Computed values

When La4O (#221) (-0.8% biaxial strain in the (110) plane) is calculated with PET-OMat-S (machine-learned potential), the min. optical phonon freq. at Γ (imag. as negative) is 71.69 cm-1.
We ran PET-MAD-S 1.6 (machine-learned potential) on SnInSb2 (#65) and found that its min. optical phonon freq. at Γ (imag. as negative) is -77.20 cm-1.
When Fr2BaSrF6 (Fm-3m) (+2% biaxial strain in the (111) plane, other dimensions held) is calculated with HISS, the min. optical phonon freq. at Γ (imag. as negative) is -59.02 cm-1.
We ran r²SCAN on GaYN2 (#166) and found that its min. optical phonon freq. at Γ (imag. as negative) is 72.54 cm-1.
We ran PET-OMat-S (machine-learned potential) on In2Au2Pd (#164) and found that its min. optical phonon freq. at Γ (imag. as negative) is 38.88 cm-1.
When GaRh7 (#225) (+1.6% uniaxial strain along [001]) is calculated with r²SCAN, the min. optical phonon freq. at Γ (imag. as negative) is 108.5 cm-1.
We ran SevenNet-0 (machine-learned potential) on Co6Zn3Si2Ge (Cmmm) (+2% biaxial strain in the (001) plane, other dimensions held) and found that its min. optical phonon freq. at Γ (imag. as negative) is 70.56 cm-1.
We ran HSE06 on MnCoY (#51) and found that its min. optical phonon freq. at Γ (imag. as negative) is 86.42 cm-1.
When Ag3PS4 (Pmn21) (-1% biaxial strain in the (100) plane) is calculated with PBEsol, the min. optical phonon freq. at Γ (imag. as negative) is 26.82 cm-1.
When InRh3Mg2 (#65) (-2.25% uniaxial strain along [100]) is calculated with HSE12s, the min. optical phonon freq. at Γ (imag. as negative) is 98.57 cm-1.
When Ir2Ni4In2BC (I4/mmm) is calculated with PBEsol, the min. optical phonon freq. at Γ (imag. as negative) is 50.72 cm-1.
We ran r²SCAN on Sn2Pd (#225) (+1.5% uniaxial strain along [001]) and found that its min. optical phonon freq. at Γ (imag. as negative) is 120.0 cm-1.
We ran r2SCAN+D3(BJ) on CdI2-type hafnium(IV) sulfide and found that its min. optical phonon freq. at Γ (imag. as negative) is 159.6 cm-1.
When Na3H2F (#71) is calculated with PET-MAD-S 1.6 (machine-learned potential), the min. optical phonon freq. at Γ (imag. as negative) is 147.1 cm-1.
When InSiS3 (#162) is calculated with PET-MAD-S 1.6+D3(BJ) (machine-learned potential), the min. optical phonon freq. at Γ (imag. as negative) is 59.70 cm-1.
When Co8Pd (#139) (+2% biaxial strain in the (001) plane) is calculated with SevenNet-0 (machine-learned potential), the min. optical phonon freq. at Γ (imag. as negative) is 98.86 cm-1.